formula, symmetry, method, remark, result
monoclinic Ca3Si2P4, P2_1/c, r²SCAN + SOC, "The undoped crystal's own electrons and holes change the coefficient by 10 μV/K or more up to 10¹⁸ per cm³ at 900 K, and the second set's often at heavier doping and lower temperature too. Those values hang on the gap, and on giving electrons and holes the same relaxation time. r2SCAN usually makes a gap too narrow. HSE06 gives these bands a gap of 1.52 eV", "conductivity-to-relaxation-time ratio (undoped, most conductive direction, 600 K) 0.00014 ×10¹⁸ per Ω m s; conductivity-to-relaxation-time ratio (undoped, most conductive direction, 900 K) 0.010 ×10¹⁸ per Ω m s; σ2/τ (undoped, 600 K) 9.4e-05 ×10¹⁸ per Ω m s; σ2/τ (undoped, 900 K) 0.0069 ×10¹⁸ per Ω m s; undoped electrical conductivity over relaxation time along the third principal axis at 600 K 8.4e-05 ×10¹⁸ per Ω m s; undoped electrical conductivity over relaxation time along the third principal axis at 900 K 0.0054 ×10¹⁸ per Ω m s"
tetragonal ordered CdGe0.5Si0.5As2, I-4, HSE06 + SOC, -, undoped electrical conductivity over relaxation time at 600 K 0.00013 ×10¹⁸ per Ω m s; undoped electrical conductivity over relaxation time at 900 K 0.0069 ×10¹⁸ per Ω m s